Calculated properties

- O4-LCO (space group P6$_3$mc), element: Co: PBEsol+U+V mean U_LR 8.35 eV, average metal–ligand intersite Hubbard V from linear response 1.08 eV, PBEsol+U+V d-orbital weight at the VBM 9 %